formula; space group; case; theory; remark; result
InSbSSe2; -; neutral Se-on-In antisite in a sheet, 35-atom cell; PBEsol; doubtful: the cell isn't fully relaxed; ionization potential 4.73 eV
Ni(O2)2F2; No. 29; (010) facet, terminated by a half-occupied layer of O, with O, F, Ni, O, OF, OF, O, Ni, F, O, 2 O and O beneath; r2SCAN+rVV10; -; outer atoms move out from slab middle (O) 0.83 Å
NbV6Ru5; Cmmm; -; r2SCAN + spin-orbit coupling; -; "magnetic anisotropy constant 0.033 MJ/m³; magnetic anisotropy energy 0.0057 meV per magnetic atom; spin magnetisation 0.14 T"
Rb2SrThO4; P2/m; -; r²SCAN; -; "hole mass (at 6° from [10−1]) 0.79 m_e; hole mass (along [101]) 7.2 m_e; hole mass (along b) 8.2 m_e"
Ba3SrTa2O9; P63/mmc; -; r²SCAN; has imaginary modes; "most imaginary phonon frequency -121 cm-1; highest phonon frequency 851 cm-1"
glassy ZrSiO4; -; interstitial Li, site average; r²SCAN; "the same calculation in HSE06 failed its lab check; a learned potential made the glass"; transition level above valence band (+1/0) 3.89 eV
Tb3Tl5; Cmcm; (001) surface, ending in TbTl3 over Tl; r²SCAN; -; work function 3.73 eV
Mo6Ni7; R-3m; -; r2SCAN+rVV10; -; computed band gap 0.00 eV
bixbyite In2O3; -; C substituting for O paired with Mo substituting for In; HSE06; "the host may rearrange around C_O–Mo_In(+8); C_O–Mo_In(+8) may not be converged; a level of C_O–Mo_In may be missing"; "metastable transition level above valence band (+8/+7) 0.63 eV; metastable transition level below conduction band (+8/+7) 1.97 eV"
Cs3TiS3; No. 14; -; r2SCAN+rVV10; -; formation energy -1.55 eV per atom
HgIn4Te3; No. 13; -; r2SCAN+rVV10; metallic, and in good metals electrons carry most of the heat; "electronic thermal conductivity by Wiedemann Franz at 300 K (r2SCAN) 5.9 W/(m K); bulk over shear modulus 3.19; longitudinal sound speed 2.76 km/s; transverse sound speed 1.30 km/s; mean sound speed 1.46 km/s; Debye temperature 141 K; minimum lattice thermal conductivity 0.31 W/(m K)"
CrTeCl; No. 156; -; r2SCAN+rVV10; -; "electrons per atom (filled shells, Cr 3d) 4.8; band centre from the valence band top (filled shells, Cr 3d) -2.17 eV; electrons per atom (filled shells, Te 5s) 1.8; band centre from the valence band top (filled shells, Te 5s) -10.97 eV; electrons per atom (filled shells, Te 5p) 4.3; band centre from the valence band top (filled shells, Te 5p) -2.46 eV"
ML MoSe2/Ti(11-20) interface; -; -; r2SCAN+rVV10; the sheet didn't stay whole; "unrelaxed work of separation 3.62 J/m²; spacing 1.96 Å; work function of the contact 3.29 eV; change of vacuum level on adding the sheet 1.42 eV"
PdGe/Si(110) interface; -; -; r²SCAN; -; interface energy 0.511 J/m²
Cs2RbSr2Br7; No. 139; -; r2SCAN+rVV10; -; "field gradient Vzz (Cs) -4.00 ×10²¹ V/m²; field gradient's asymmetry (Cs) 0.00; quadrupole coupling size (Cs) 0.332 MHz; highest NQR line (Cs) 0.071 MHz; field gradient Vzz (Rb) 0.56 ×10²¹ V/m²; field gradient's asymmetry (Rb) 0.00"
Fe2WCSn; No. 123; -; PET-OMat-S (machine-learned potential); -; "elastic constant C44 58.85 GPa; Poisson's ratio (Hill average) 0.287; longitudinal speed of sound in a polycrystal 4.997 km/s; transverse speed of sound in a polycrystal 2.729 km/s; elastic Debye temperature 384.3 K"